## HZO (No. 7), $\mathrm{H_{i}}$–$\mathrm{W_{Hf}}$, long-range-ordered alloy
HSE06 results
remark: some electrons of W_Hf–H_i(-5) may be the host's own; W_Hf–H_i(-5) may not be converged; the host may rearrange around W_Hf–H_i(-5); shallow levels aren't counted
minimum stable defect charge q: -5 e